| compound | space group | system | functional | remark | result |
|---|---|---|---|---|---|
| ThMgSn | I4/mmm | 119Sn Mössbauer spectrum | r2SCAN meta-GGA | - | δ(Sn) relative to CaSnO3 or SnO2 1.82 mm/s; quadrupole splitting (QS) at the Sn site -0.45 mm/s; EFG V_zz (Sn) 5.40 ×10²¹ V/m²; η of the EFG at Sn 0.00 |
| Ba5Pt2O9 | P321, no. 150 | Y-on-Ba substitution, site 2d at 1/3 2/3 0.25 | r²SCAN with HSE06 band edges | - | FWHM at 300 K of the luminescence from hole capture by a centre of charge 0 0.66 eV |
| HfCo2Ag | P4/mmm, no. 123 | on the lattice of HfCo2Cu | r²SCAN+SOC | - | density of electronic states g(E) within roughly 0.2 eV on either side of the Fermi level 0.358 states/eV per atom; highest spin moment of any atom 0.708 μB; maximum on-site orbital magnetic moment (absolute value) 0.029 μB |
| Ti2Cu2GeSi | I4mm | - | r2SCAN meta-GGA | - | mass density 6.36 g/cc; energy above the convex hull of competing phases 5 meV per atom; E_coh per atom 4.81 eV/atom; density of states at the Fermi energy 0.32 per eV per atom |
| CdPuCl6 | C2/m, no. 12 | - | r²SCAN+rVV10 | - | energy above the ground-state hull 47 meV per atom; E_coh per atom 3.45 eV/atom; mass density 4.31 g/cc; ΔE_f with SOC -1.847 eV/atom |
| Sc5MgAu6 | Immm, no. 71 | - | r2SCAN meta-GGA | - | ρλ along the worst axis 17.7 ×10⁻¹⁶ Ω m² |
| 4H-SiC | P63mc | B on C's site next to Mg on Si's site | r2SCAN meta-GGA | B_C–Mg_Si can rearrange into a lower defect | lowest total energy found for defects 3.15 Å apart minus that of the nearest pair in the -3 charge state -1.06 eV; lowest total energy found for defects 3.61 Å apart minus that of the nearest pair in the -3 charge state -1.09 eV; lowest total energy found for defects 4.4 Å apart minus that of the nearest pair in the -3 charge state -1.09 eV |
| Ag2Zr3OF12 | R-3m, no. 166 | - | r2SCAN meta-GGA | without LO-TO splitting | ω_max(Γ) 670 cm-1 |
| Ti4HfC4 | I4/m, no. 87 | - | MACE-MPA-0 (machine-learned potential) | - | lowest optical phonon frequency at Γ (imaginary shown as negative) 131.7 cm-1 |
| Ni2CuAl3 | Cmmm, no. 65 | at 10 GPa | r2SCAN meta-GGA | without LO-TO splitting | ω_max(Γ) 385 cm-1 |
| La4NS3 | Cmmm, no. 65 | - | r2SCAN meta-GGA | - | bulk modulus B 90 GPa |
| Cm AlGa3N4(010) [wurtzite (11-20)] on Pnma LaInO3(110) | - | - | r²SCAN+rVV10 | - | W_sep 2.15 J m-2; d_min (film–substrate) 1.79 Å; interface dipole potential step ΔV 1.06 eV |